We ran r2SCAN+rVV10 on Nb2Ag (space group Fmmm, #69) and found that its volume of the conventional unit cell (12 atoms) is 212.2 Å³ and its volume per atom is 17.69 Å³. When orthorhombic CaMoO3 is calculated with DFT-HSE06, the volume of the conventional unit cell (Z = 4) is 236.4 Å³.